Computed values

According to r2SCAN meta-GGA, tetragonal InGa2AlP4 in I-4 has a volume of the unit cell of 345.3 Å³ and a number of formula units Z of 2. At the PBE+D3(BJ) level, orthorhombic CdZn3S3Te in Pmm2 shows a cell volume V (8 atoms) of 184.7 Å³. According to r2SCAN+rVV10, orthorhombic SrAu3In3 in Pmmn has a unit-cell volume (Z = 2) of 322.1 Å³. At the r2SCAN meta-GGA level, tetragonal Rb2TeCl4Br2 in I4/mmm shows a unit cell volume (18 atoms) of 581.0 Å³ and a volume per atom of 32.28 Å³. At the DFT (PBEsol) level, tetragonal spinel LiZnNbO4 in P4322 shows a unit cell volume of 306.3 Å³ and a number of formula units Z of 4. According to DFT (PBEsol), trigonal V6C5 has a volume of the conventional unit cell of 313.2 Å³, a number of atoms in the cell of 33 and a volume per atom of 9.490 Å³. According to MACE-MPA-0 (machine-learned potential), SnPbC3Si3 in Pm has a conventional cell volume of 132.7 Å³ and a number of formula units Z of 1. At the PBE+D3(BJ) level, trigonal W2MoReS8 in P3m1 shows a unit cell volume (12 atoms) of 206.4 Å³. At the r2SCAN meta-GGA level, tetragonal Ti4NiC2 in I4/mmm shows a volume of the conventional unit cell (14 atoms) of 173.9 Å³. According to DFT (PBEsol), tetragonal La2PtGa10 in I4/mmm has a unit cell volume of 497.5 Å³ and a number of atoms in the cell of 26. According to SevenNet-l3i5 (machine-learned potential), tetragonal TaSbO5 in I4mm has a conventional cell volume (Z = 2) of 264.6 Å³. According to HSE06 hybrid DFT, rhombohedral NaCd4P3 in R-3m has a cell volume V (hexagonal axes) of 551.5 Å³ and a number of atoms in the cell of 24. At the r2SCAN+rVV10 level, trigonal Zn35SnTe36 in P3m1 shows a volume of the unit cell (72 atoms) of 2051 Å³ and a volume per atom of 28.49 Å³. According to r2SCAN+rVV10, monoclinic Ba3GeSe4 in Pm has a unit cell volume of 265.0 Å³ and a number of atoms in the cell of 8. At the PET-OMAD-S (machine-learned potential) level, monoclinic NbW3 in P2/m shows a unit-cell volume (Z = 1) of 64.39 Å³. According to r2SCAN meta-GGA, HfMo2Al2 in P4/mbm has a cell volume of 163.6 Å³ and a number of atoms in the cell of 10. At the DFT (PBEsol) level, RuIr6 in C2/m shows a unit cell volume of 195.5 Å³ and a number of formula units Z of 2. At the RPBE level, BaHfH6 in C2/m shows a unit cell volume of 164.3 Å³ and a number of formula units Z of 2. According to DFT (PBEsol), trigonal CaMg2AsSb in P3m1 has a conventional cell volume of 126.5 Å³ and a number of formula units Z of 1. At the DFT (PBEsol) level, WMoCSi in P3m1 shows a unit cell volume of 49.39 Å³ and a number of formula units Z of 1. At the DFT (PBEsol) level, monoclinic KHSO4 in P21/c shows a unit cell volume (28 atoms) of 398.3 Å³. According to MACE-MPA-0 (machine-learned potential), monoclinic TiTaSi4 in C2/m has a unit-cell volume of 347.1 Å³ and a number of formula units Z of 4. At the r2SCAN meta-GGA level, CePt2Au3 in P6/mmm shows a volume of the unit cell (Z = 1) of 119.0 Å³. According to DFT (PBEsol), orthorhombic RhMoO5 in Pmma has a unit cell volume of 156.8 Å³ and a number of atoms in the cell of 14. According to DFT-LDA, cubic Au in Fm-3m has a unit cell volume (4 atoms) of 66.46 Å³. At the r2SCAN meta-GGA level, monoclinic Zr2CoRuSi2 in C2/m shows a volume of the conventional unit cell (12 atoms) of 184.7 Å³. At the CHGNet 0.3.0 (machine-learned potential) level, half-Heusler LuPtBi in F-43m shows a conventional cell volume (12 atoms) of 298.1 Å³. According to PET-MAD-S 1.6 (machine-learned potential), tetragonal Y2TaNbSi2 in P-4m2 has a conventional cell volume of 123.9 Å³, a number of formula units Z of 1 and a volume per atom of 20.65 Å³. At the r2SCAN+U level, orthorhombic CoFe2O4 in Imma shows a volume of the conventional unit cell of 296.2 Å³, a number of atoms in the cell of 28 and a volume per atom of 10.58 Å³. At the DFT (PBE) level, cubic MgZn3Se4 in Pm-3m shows a volume of the conventional unit cell of 160.5 Å³, a number of formula units Z of 1 and a volume per atom of 20.07 Å³. At the r2SCAN meta-GGA level, BaSrPd2 in Amm2 shows a cell volume of 231.1 Å³ and a number of formula units Z of 2. According to r2SCAN+U+rVV10, monoclinic MnCl4 in P2/c has a conventional cell volume of 228.7 Å³ and a number of formula units Z of 2.